## PbSiGe6 (I-4, tetragonal), +2% biaxial strain parallel to (001)
PET-OMAD-S (machine-learned potential) results
remark: without LO-TO splitting
highest-frequency Γ mode without LO–TO splitting: 338 cm^-1